DFT results

r2SCAN+rVV10 predicts that At4 Pb1 Sn1 [P2/m, monoclinic] has a principal component of the electric field gradient at the lead site of -0.46 ×10²¹ V/m², a η of the EFG at Pb of 0.11, a principal component of the electric field gradient at the tin site of -0.143 ×10²¹ V/m² and a η of the EFG at Sn of 0.62.
r2SCAN predicts that Ga1 In1 Na2 Te4 [I-4, tetragonal] (at 8 GPa) has a density ρ of 5.653 g/cm3, an avg. NN distance r<sub>NN</sub> of 2.660 angstrom and a ⟨d⟩ from the Na site to its 4 NNs of 2.927 angstrom.
PBEsol gives Cl1 Cr2 F2 I5 Tl4 [C2/m, monoclinic] a ΔE<sub>f</sub> of -0.98 eV/atom.
PBEsol gives Mn2 Nb1 Zr1 [P4/mmm, tetragonal] a ΔE<sub>f</sub> of -0.11 eV/atom.
r2SCAN predicts that F13 Na5 Nb2 [C2/m, monoclinic] has an energy above the convex hull of 1 meV/atom, an E<sub>coh</sub> of 4.68 eV/atom and a density ρ of 3.51 g/cm3.
r2SCAN predicts that Cs2 In4 O7 [P-31m, trigonal] has a principal component of the electric field gradient at the cesium site of -9.86 ×10²¹ V/m², a η of the EFG at Cs of 0.00, an unsigned quadrupole coupling constant (QCC) of Cs of 0.817 MHz and a frequency of the uppermost Cs NQR line of 0.175 MHz.
r2SCAN+rVV10 predicts that amorphous Sb50Te50 (remark: a learned potential made the glass) has a density ρ of 5.91 g/cm3.
r2SCAN gives a neutral In vacancy in CuAu-ordered CuInS2 [P-4m2] (In-rich) a defect formation energy without geometry optimisation of 3.63 eV.
r2SCAN gives Mg5 Pd2 Zn1 [Pbam, orthorhombic] a width of the energy range where the principal components of Re ε differ in sign of 0.00 eV and a ⟨ε<sub>2</sub>^inter⟩ (800–2500 nm) of 46.
WC gives Ga1 In1 S2 [I4/mcm, tetragonal] a calculated E<sub>gap</sub> of 0.00 eV.
r2SCAN gives Ga9 Rh2 [P2<sub>1</sub>/c, monoclinic] a second-order elastic constant C<sub>46</sub> of -3.0 GPa.
r2SCAN gives Al1 Cr2 S6 V1 [R3, rhombohedral] an effective mass of electrons of 3.80 m_e.
r2SCAN gives Bi1 Nb1 Sn1 [Fddd, orthorhombic] an unscreened free-carrier plasma energy ħω_p of 2.66 eV, a smallest principal value of unscreened ħω_p of 2.48 eV, an energy of the lowest-lying plasmon of 16.80 eV, a solar absorptance of an opaque sample of 44 %, a visible light transmittance of a 10 nm film of 17 % and a width of the energy range where the principal components of Re ε differ in sign of 0.00 eV.
MS2 predicts that Al1 Sc2 [P6<sub>3</sub>/mmc, hexagonal] has a length of lattice vector a of 4.872 angstrom and a lattice parameter c of 6.187 angstrom. When Al1 Sc2 (P63/mmc) is measured, a = 4.888, c = 6.166 Å (Ni2In type, powder, X-ray diffraction).
PBEsol gives La1 Pt2 Sc1 Zn1 [I-4m2, tetragonal] (remark: without LO-TO splitting) a highest phonon wavenumber at q = 0 (without LO–TO splitting) of 243 cm^-1.
LDA predicts that Cu2 Te3 Zr1 [C2/m, monoclinic] (at 6 GPa) has a calculated E<sub>gap</sub> of 0.00 eV.
r2SCAN with HSE06 band edges predicts that a Sb atom occupying a Ge lattice site in Ge1 Hf3 O8 [P-43m, cubic] has a transition level (-1/+1) above E<sub>v</sub> of 4.17 eV and a transition level (-1/+1) below E<sub>c</sub> of 1.93 eV.
r2SCAN with HSE06's shift gives amorphous GaSbSe (atomic ratio Ga:Sb:Se = 28:12:60) (remark: a learned potential made the glass) a n(1550 nm) of 2.751.
r2SCAN predicts that Ac2Ni2In [Cmmm] has a mean atomic volume of 25.6 Å^3/atom.
r2SCAN gives CaPdCu2Ga4 [R-3m] a principal component of the electric field gradient at the calcium site of -0.20 ×10²¹ V/m², a η of the EFG at Ca of 0.00, an unsigned quadrupole coupling constant (QCC) of Ca of 0.200 MHz, a frequency of the uppermost Ca NQR line of 0.043 MHz, a principal component of the electric field gradient at the palladium site of -2.82 ×10²¹ V/m² and a η of the EFG at Pd of 0.00.
HSE06 predicts that As1 O6 Sr3 [Cmc2<sub>1</sub>, orthorhombic] has a highest O on-site moment magnitude within atom-centered spheres of 0.48 μB.
r2SCAN gives Ag1 O6 Ru1 Ti1 [Cmmm, orthorhombic] a density ρ of 5.81 g/cm3, a formation energy with respect to competing phases of 89 meV/atom, an E<sub>coh</sub> of 4.90 eV/atom and a density of states at the Fermi level of 0.30 per eV per atom.
HSE06 predicts that Al2 N3 Sc1 [P-6m2, hexagonal] ([1-100] axis strained by +1.5%, remaining dimensions unchanged) has an avg. NN distance r<sub>NN</sub> of 1.995 angstrom, a shortest Al–X distance (X in the first shell) of 1.963 angstrom and a longest Al–X distance (X = first-shell neighbor) of 2.185 angstrom.
r2SCAN gives Ga1 Mn2 Na1 Se4 [Pmn2<sub>1</sub>, orthorhombic] an antiferromagnetic transition temperature of 143 K, a molecular-field ordering temperature of 250 K, a Curie–Weiss θ of -278 K, a magnon bandwidth of 27 meV, a maximum spin-wave velocity of 13 km s⁻¹ and a magnon velocity (minimum) of 4.0 km s⁻¹.
r2SCAN gives Sc2Mg2Ir4B [I4/mmm] a ratio of absorption cross-section to particle volume for a small sphere suspended in water at wavelengths of 400 to 700 nm of 15 μm²/μm³ and a ratio of absorption cross-section to particle volume for a small sphere suspended in water at wavelengths of 700 to 1350 nm of 3.4 μm²/μm³.
r2SCAN+rVV10 predicts that I1 O1 Tm1 [P4/nmm, tetragonal] has a bulk modulus B of 40 GPa.
r2SCAN+rVV10 with HSE06 band edges gives a V<sub>2</sub>AlC(0001)/ScAl<sub>3</sub>N<sub>4</sub>(010) [wurtzite (11-20)] Schottky contact (remark: this method failed a lab check: a barrier's change between two metals on one substrate) an n-type barrier height of 1.37 eV and a p-type barrier height of 3.67 eV.
r2SCAN predicts that Bi(HSO4)3 [P63] has an occupation n_6s per Bi atom of 1.9, a centroid of the occupied Bi 6s PDOS (E<sub>VBM</sub> = 0) of -7.94 eV, an occupation n_6p per Bi atom of 1.1, a centroid of the occupied Bi 6p PDOS (E<sub>VBM</sub> = 0) of -5.59 eV, an occupation n_1s per H atom of 0.4 and a centroid of the occupied H 1s PDOS (E<sub>VBM</sub> = 0) of -8.24 eV.
r2SCAN+rVV10 gives TiMn3RuP4 [P21/m] a maximum on-site magnetic moment of 3.24 μB, a net magnetization of 0.00 T, a magnitude of the spin polarisation of the Fermi-level density of states of 0.00 % and an energy gain of the FM state over the most stable alternative spin configuration of -72 meV per magnetic atom.
r2SCAN+SOC gives Pt5 Sc1 Si1 [P4/mmm, tetragonal] a mean atomic volume of 15.6 Å^3/atom.
r2SCAN gives Ag2 Sc1 Y1 [P4/mmm, tetragonal] a ⟨V<sub>Bader</sub>⟩(Y) of 17.2 Å3, a ⟨V<sub>Bader</sub>⟩(Sc) of 12.2 Å3 and a ⟨V<sub>Bader</sub>⟩(Ag) of 28.9 Å3.
r2SCAN+rVV10 predicts that Ca2 Cd1 Sb2 [Pnma, orthorhombic] has a ⟨V<sub>Bader</sub>⟩(Ca) of 15.4 Å3, a ⟨V<sub>Bader</sub>⟩(Cd) of 24.3 Å3 and a ⟨V<sub>Bader</sub>⟩(Sb) of 45.7 Å3.